Calculated properties

Task: estimate the GGA-PBE result for hexagonal NiMn [P-6m2, No. 187] (remark: doubtful).
Answer: cell volume V 21.47 Å³ and number of atoms in the cell 2

Task: estimate the MS0 result for orthorhombic BAl2P3 [Immm, No. 71].
Answer: cell volume V (Z = 2) 168.8 Å³ and volume per atom 14.07 Å³

Q: What does PET-OMat-S (machine-learned potential) give for cubic ZrNi4In [F-43m, No. 216]?
A: The conventional cell volume is 330.4 Å³ and the number of atoms in the cell is 24.

Task: estimate the MS-B86bl result for AgAl5 [P1].
Answer: volume of the unit cell (Z = 1) 100.4 Å³

Q: What does SevenNet-0 (machine-learned potential) give for rhombohedral Mg2HfSbO6 [R3, No. 146]?
A: The unit cell volume (hexagonal axes, Z = 3) is 360.9 Å³.

Q: What does r²SCAN give for orthorhombic Co5Ti6 [Immm, No. 71]?
A: The unit cell volume is 299.3 Å³ and the number of atoms in the cell is 22.

Q: What does r²SCAN+rVV10 give for Ca3SnF4 [P4/mmm]?
A: The unit-cell volume (Z = 1) is 139.0 Å³.

Task: estimate the r²SCAN result for orthorhombic VO(OH) [Pmn21, No. 31].
Answer: unit-cell volume 65.28 Å³ and number of formula units Z 2

Task: estimate the r²SCAN+rVV10 result for Ti2CdC MAX phase.
Answer: cell volume V 118.1 Å³ and number of atoms in the cell 8

Task: estimate the MACE-MPA-0+D3(BJ) (machine-learned potential) result for tetragonal Sr2TiSnO6 [I4/m, No. 87].
Answer: unit cell volume (20 atoms) 253.2 Å³

Q: What does GGA-PBEsol give for cubic Sr2HfFeO6 [Fm-3m, No. 225]?
A: The volume of the unit cell is 476.7 Å³, the number of atoms in the cell is 40 and the volume per atom is 11.92 Å³.

Task: estimate the GGA-PBEsol result for monoclinic Ge5C3 [Pm, No. 6].
Answer: volume of the unit cell 113.6 Å³ and number of atoms in the cell 8

Task: estimate the GGA-PBEsol result for tetragonal Cs2NiO2 [I4/mmm, No. 139].
Answer: conventional cell volume 253.8 Å³ and number of atoms in the cell 10

Q: What does GGA-PBE give for monoclinic Cr2Ta4O13 [C2/m, No. 12]?
A: The unit cell volume (Z = 2) is 587.9 Å³.

Task: estimate the r²SCAN+D3(BJ) result for trigonal Zr3Br2Cl4 [P3m1, No. 156].
Answer: conventional cell volume 207.3 Å³, number of atoms in the cell 9 and volume per atom 23.04 Å³

Q: What does GGA-PBE give for rhombohedral MgSeO [R3, No. 146]?
A: The unit cell volume (hexagonal axes, Z = 12) is 547.1 Å³.

Q: What does r²SCAN+rVV10 give for Rb2SnCl4 [Fmm2]?
A: The cell volume is 982.2 Å³ and the number of atoms in the cell is 28.

Q: What does PET-MAD-S 1.6+D3(BJ) (machine-learned potential) give for monoclinic Bi2Se3 [C2/m, No. 12]?
A: The unit cell volume is 287.9 Å³ and the number of atoms in the cell is 10.

Q: What does PET-OMat-S (machine-learned potential) give for Zn3Cd3S2SeTe3 [Cm]?
A: The conventional cell volume is 679.4 Å³, the number of atoms in the cell is 24 and the volume per atom is 28.31 Å³.

Task: estimate the r²SCAN result for PdTaBO6 [P21/c].
Answer: unit cell volume (36 atoms) 378.7 Å³

Task: estimate the BLYP result for YB4 [P4/mbm].
Answer: unit-cell volume 207.4 Å³ and number of atoms in the cell 20

Task: estimate the r²SCAN+rVV10 result for A15 Nb3Ge [Pm-3n, No. 223].
Answer: unit-cell volume 135.3 Å³ and number of formula units Z 2

Q: What does GGA-PBE give for TaNb2Fe3Si3 [Ima2]?
A: The cell volume is 492.5 Å³ and the number of formula units Z is 4.

Task: estimate the r²SCAN+D3(BJ) result for monoclinic TaPt2S5Te [Cm, No. 8].
Answer: unit-cell volume (18 atoms) 371.1 Å³ and volume per atom 20.61 Å³